r2SCAN run on magnesium niobium rhodium antimonide (MgNb2Rh3Sb3) (space group Cc) finished: hole mass (at 7° from c) = 0.96 m_e, hole mass (at 7° from the normal to the bc plane) = 7.5 m_e, hole mass (along b) = 9.9 m_e
r2SCAN+rVV10 run on potassium platinum sulfide (K2PtS15) (space group Cc) finished: hole mass (at 11° from a) = 3.6 m_e, hole mass (along b) = 6.4 m_e, hole mass (at 11° from the normal to the ab plane) = 9.0 m_e
r2SCAN run on α-AlLiO2 finished: hole mass (in the ab plane) = 4.1 m_e, hole mass (along c) = 0.91 m_e
r2SCAN+rVV10 run on cesium manganese zirconium chloride (Cs3MnZr7Cl20) (space group R-3c) finished: hole mass (in the ab plane) = 3.3 m_e, hole mass (along c) = 2.6 m_e
r2SCAN+rVV10 run on calcium plutonium bromide (Ca3PuBr8) (space group R-3m) finished: hole mass (in the ab plane) = 31 m_e
r2SCAN+rVV10 run on Rb-K-Au-Bi compound Rb3K2AuBi2 (space group R-3m) finished: hole mass (in the ab plane) = 3.0 m_e, hole mass (along c) = 0.97 m_e
r2SCAN run on K3Sc3SnS8 (space group R-3m) finished: hole mass (in the ab plane) = 0.61 m_e, hole mass (along c) = 8.3 m_e
r2SCAN run on Rb2PbSe2O6 (space group R-3m) finished: hole mass (in the ab plane) = 2.4 m_e, hole mass (along c) = 14 m_e
r2SCAN+rVV10 run on lithium thallium ruthenium bromide (LiTlRuBr6) (space group P312) finished: hole mass (in the ab plane) = 6.4 m_e, hole mass (along c) = 25 m_e
r2SCAN+rVV10 run on WMoTe2Se2 (space group P3m1) finished: hole mass (in the ab plane) = 0.77 m_e
r2SCAN+rVV10 run on mascagnite (N2H8SO4) finished: hole mass (along c) = 26 m_e, hole mass (along a) = 26 m_e, hole mass (along b) = 32 m_e
r2SCAN+U run on CrSbSe4O12 (space group P21/c) finished: hole mass (along c) = 49 m_e
r2SCAN+rVV10 run on Ga2SeS2 (space group I41md) finished: hole mass (in the ab plane) = 1.9 m_e, hole mass (along c) = 2.6 m_e
r2SCAN+rVV10 run on potassium lead neptunium sulfide (K3Pb2NpS6) (space group C2/m) finished: hole mass (along b) = 1.2 m_e, hole mass (along a) = 2.8 m_e
r2SCAN run on Sr6YGaB6O18 (space group R-3) finished: hole mass (in the ab plane) = 19 m_e, hole mass (along c) = 30 m_e
r2SCAN+rVV10 run on ordered Ba0.5Sr0.5S (space group R3m) finished: hole mass (in the ab plane) = 1.3 m_e, hole mass (along c) = 0.32 m_e
r2SCAN+rVV10 run on Rb2CuCl4 (space group Cmce) finished: hole mass (along c) = 0.66 m_e, hole mass (along b) = 0.66 m_e
r2SCAN+rVV10 run on C7H7ClN4 (space group P21/c) finished: hole mass (at 2° from the normal to the ab plane) = 3.2 m_e, hole mass (at 2° from a) = 16 m_e
r2SCAN+rVV10 run on Ca3In2Br8 (space group C2/m) finished: hole mass (at 4° from a) = 1.2 m_e, hole mass (at 4° from the normal to the ab plane) = 1.9 m_e, hole mass (along b) = 4.9 m_e
r2SCAN+rVV10 run on CeS2I2 (space group P-1) finished: hole mass (at 6° from [1−1−1]) = 2.1 m_e, hole mass (at 11° from [1−11]) = 4.9 m_e, hole mass (at 13° from [11−1]) = 34 m_e
r2SCAN+rVV10 run on C16H17NO4SZn (space group P21) finished: hole mass (at 6° from c) = 9.2 m_e, hole mass (along b) = 28 m_e
r2SCAN+rVV10 run on magnesium indium chloride (MgIn6Cl8) (space group R-3) finished: hole mass (in the ab plane) = 1.4 m_e, hole mass (along c) = 3.3 m_e
r2SCAN+rVV10 run on Sn2CdS2Br2 (space group C2/m) finished: hole mass (at 13° from a) = 1.0 m_e, hole mass (along b) = 1.4 m_e, hole mass (at 13° from the normal to the ab plane) = 2.9 m_e
r2SCAN+rVV10 run on strontium copper thorium selenide (Sr2Cu2ThSe5) (space group C2/m) finished: hole mass (along b) = 0.80 m_e, hole mass (at 7° from a) = 1.2 m_e, hole mass (at 7° from the normal to the ab plane) = 3.0 m_e